First-principles data

Compound, Symmetry, Method, Refractive index at long wavelengths, Electronic permittivity, Refractive index at 589 nm, Birefringence at long wavelengths, Birefringence at 589 nm, Onset of direct absorption at 1 per μm [eV]
trigonal CsMn₂SnCl₈, P3̄, r2SCAN+U+rVV10 shifted to the HSE06 gap, 1.91, 3.63, 2.12, 0.037, 0.082, 2.17